Calculated properties

1. Pd3Be in Cmcm: r2SCAN field gradient Vzz (Be) -0.06 ×10²¹ V/m², field gradient's asymmetry (Be) 0.34, quadrupole coupling size (Be) 0.075 MHz, highest NQR line (Be) 0.038 MHz
2. amorphous Si87B13 oxide: r²SCAN+rVV10 (remark: a learned potential made the glass; the cells have voids) longitudinal speed of sound 5.69 km/s, transverse speed of sound 3.41 km/s
3. MgGa2SnAs4 in I-42m, Sn-on-Ga antisite (Sn_Ga): r²SCAN+rVV10 with HSE06 band edges transition level above valence band (+1/0) 1.16 eV, transition level below conduction band (+1/0) 0.01 eV
4. (21-34) In3GaO6 surface in R-3, InO-terminated, with InO2 beneath, from the bulk band edges: r2SCAN surface electron affinity 4.48 eV
5. Ba2PtHfO6 in Fm-3m, at a temperature of 300 K: r2SCAN cubic forces at classical thermal displacements percent of harmonic 14, four phonon percent of heat carrying phonons scattering 5, tunnelling percent of conductivity 4
6. Rb2BiNpO6 in Fm-3m: r2SCAN volume 16.6 Å³ per atom
7. Zr2PdPt9 in P4/mmm: r2SCAN interband ε2 (0.5 eV) 69, interband ε2 (0.75 eV) 41, interband ε2 (1 eV) 32, interband ε2 (1.25 eV) 27, interband ε2 (1.5 eV) 33, interband ε2 (2 eV) 37
8. orthorhombic W2C(010) on triclinic Ca2V2O7(100): r²SCAN+rVV10 shortest distance across 1.95 Å, interface dipole 0.193 eV
9. Cu4ZrTe4 in I-42m: r2SCAN lattice thermal conductivity in its best direction at 300 K by the Boltzmann equation in r2SCAN 3.16 W/(m K)
10. La2Fe2S5 in Cmc21: r2SCAN hole mass (along a) 0.64 m_e, hole mass (along c) 6.7 m_e, hole mass (along b) 18 m_e
11. wurtzite GaP in P63mc, electrons: r²SCAN+SOC Seebeck coefficient at 300 K (doping 1e+18 per cm³) -607 μV/K, Seebeck coefficient at 300 K (doping 1e+19 per cm³) -412 μV/K, Seebeck coefficient at 300 K (doping 1e+20 per cm³) -228 μV/K, Seebeck coefficient at 300 K (doping 1e+21 per cm³) -75 μV/K
12. Ag2VSe4 in P-42m: r²SCAN+rVV10 field gradient Vzz (Ag) -5.26 ×10²¹ V/m², field gradient's asymmetry (Ag) 0.14, field gradient Vzz (V) -3.65 ×10²¹ V/m², field gradient's asymmetry (V) 0.00, quadrupole coupling size (V) 4.59 MHz, highest NQR line (V) 0.984 MHz
13. normal spinel magnesium aluminum oxide, uniaxial strain ∥ [110]: +1.6%: HSE06+BSE refractive index at 589 nm with excitons 1.779 [measured: unstrained MgAl2O4 (Fd-3m): refractive index 1.72 (mean index)]
14. BaAg2TiF8 in P2/m, biaxially strained by -0.75% in the (100) plane: PBEsol energy relative to the unstrained cell 0.408 meV/atom, mean in-plane stress, positive in tension -0.538 GPa
15. Sb4O2S3 in P-1: r²SCAN+rVV10 energy of formation -0.62 eV per atom
16. Sr2LaUO6 in P21/c: r²SCAN+U energy above hull 0.0 meV/atom, density 6.58 g/cm³
17. Be3B in Pnma: r2SCAN density 2.07 g/cm³, energy above competing phases 101 meV/atom, cohesive energy 4.34 eV/atom, states at Fermi level 0.15 per eV per atom
18. BaTiPt in P4/nmm: r2SCAN states at the Fermi level per eV per atom of its element (Ba 5d) 1.19, states at the Fermi level per eV per atom of its element (Ti 3d) 1.74, states at the Fermi level per eV per atom of its element (Pt 5d) 0.19
19. Nb2Ag in Fmmm: PBEsol volume 17.1 Å³ per atom
20. PdAl2 in Fm-3m, strained +4.5% in shear between [110] and [001]: PBEsol lowest optical phonon at the zone centre (negative if imaginary) 235.2 cm⁻¹
21. a-HfO2/largely disordered Mg3Ba interface, interfacial oxygen 4.5 nm⁻²: r2SCAN (remark: a learned potential made the glass) work function of the parted electrode 3.132 eV
22. Rb2ReO4 in C2/m: HSE06 sizes of the largest moments within atomic spheres (Re) 0.30 μB
23. TlAgTe in Pnma, Tl on Ag's site, in the growth that favours it most: r²SCAN+rVV10 with HSE06 band edges (remark: further charges may be stable) formation energy with Fermi level in mid gap 0.66 eV
24. NaSrBP2O8 in Cc: r2SCAN calculated band gap 5.96 eV